Computed values

With r2SCAN, we obtain for TiAu4 (space group I4/m, No. 87) (for T = 300 K) a frequency below which heat is carried (50%) of 45 cm-1 and a frequency below which heat is carried (90%) of 102 cm-1.
With r2SCAN, we obtain for Li8GeO6 (space group P63cm, No. 185) (for T = 300 K) a frequency below which heat is carried (50%) of 77 cm-1 and a frequency below which heat is carried (90%) of 140 cm-1.
Calculations on Tm(OH)2Cl (space group P21/m, No. 11) (for T = 300 K) with r2SCAN+rVV10 yield a frequency below which heat is carried (50%) of 56 cm-1 and a frequency below which heat is carried (90%) of 162 cm-1.
Calculations on Sr2CoTeO6 (space group P21/c) (at 300 K) with r2SCAN+U yield a frequency below which heat is carried (50%) of 63 cm-1 and a frequency below which heat is carried (90%) of 367 cm-1.
Calculations on orthorhombic BaZn2As2 (for T = 300 K) with r2SCAN yield a frequency below which heat is carried (50%) of 39 cm-1 and a frequency below which heat is carried (90%) of 112 cm-1.
With r2SCAN+rVV10, we obtain for Cu3TaTe3Se (space group R3m, No. 160) (for T = 600 K) a frequency below which heat is carried (50%) of 32 cm-1 and a frequency below which heat is carried (90%) of 57 cm-1.
Calculations on NiZrTeO6 (space group P-31c, No. 163) (for T = 300 K) with r2SCAN+U yield a frequency below which heat is carried (50%) of 64 cm-1 and a frequency below which heat is carried (90%) of 259 cm-1.
With r2SCAN, we obtain for perovskite RbCuF3 (space group I4/mcm, No. 140) (for T = 300 K) a frequency below which heat is carried (50%) of 68 cm-1 and a frequency below which heat is carried (90%) of 283 cm-1.
Calculations on Ti2Ge3Si (space group Pmma, No. 51) (for T = 600 K) with r2SCAN yield a frequency below which heat is carried (50%) of 89 cm-1 and a frequency below which heat is carried (90%) of 195 cm-1.
Calculations on FeGe(BO3)2 (space group P-1, No. 2) (for T = 300 K) with r2SCAN+U yield a frequency below which heat is carried (50%) of 107 cm-1 and a frequency below which heat is carried (90%) of 251 cm-1.
With r2SCAN, we obtain for MgBeS2 (space group I-42d, No. 122) (for T = 300 K) a frequency below which heat is carried (50%) of 86 cm-1 and a frequency below which heat is carried (90%) of 223 cm-1.
With r2SCAN, we obtain for Ba2MgF6 (space group P-3m1, No. 164) (for T = 300 K) a frequency below which heat is carried (50%) of 70 cm-1 and a frequency below which heat is carried (90%) of 303 cm-1.
With r2SCAN, we obtain for BeCdSi2As4 (space group I-4, No. 82) (for T = 300 K) a frequency below which heat is carried (50%) of 41 cm-1 and a frequency below which heat is carried (90%) of 120 cm-1.
With r2SCAN, we obtain for MgHfN2 (space group R-3m, No. 166) (for T = 600 K) a frequency below which heat is carried (50%) of 102 cm-1 and a frequency below which heat is carried (90%) of 276 cm-1.
With r2SCAN, we obtain for BeS (space group P42/mnm, No. 136) (for T = 300 K) a frequency below which heat is carried (50%) of 134 cm-1 and a frequency below which heat is carried (90%) of 251 cm-1.
With r2SCAN, we obtain for CuGaRhO4 (space group P4122, No. 91) (for T = 300 K) a frequency below which heat is carried (50%) of 50 cm-1 and a frequency below which heat is carried (90%) of 151 cm-1.
With r2SCAN+U, we obtain for MnAsO4 (space group P21/c, No. 14) (for T = 600 K) a frequency below which heat is carried (50%) of 73 cm-1 and a frequency below which heat is carried (90%) of 349 cm-1.
With r2SCAN+rVV10, we obtain for MgGaAlTeSe3 (space group P1) (at 300 K) a frequency below which heat is carried (50%) of 38 cm-1 and a frequency below which heat is carried (90%) of 84 cm-1.
With r2SCAN, we obtain for CaBiSbO6 (space group P-31c, No. 163) (for T = 600 K) a frequency below which heat is carried (50%) of 61 cm-1 and a frequency below which heat is carried (90%) of 192 cm-1.
With r2SCAN+rVV10, we obtain for ZnMnIn4S8 (space group Cm, No. 8) (for T = 600 K) a frequency below which heat is carried (50%) of 44 cm-1 and a frequency below which heat is carried (90%) of 91 cm-1.